r2SCAN+rVV10 predicts that monoclinic Ba2HfSe4 in P21/m has an energy above hull (E_hull) of 86 meV per atom, a cohesive energy of 5.13 eV per atom, a volumetric mass density of 5.54 g/cm^3 and an E_form (SOC) of -1.996 eV per atom.
DFT (r2SCAN) gives hexagonal Nd3FeGaS7 in P63 a T_MF (4f moments excluded) of 283 K, a Curie–Weiss temperature excluding 4f moments of -288 K and a bandwidth of spin-wave excitations of 37 meV.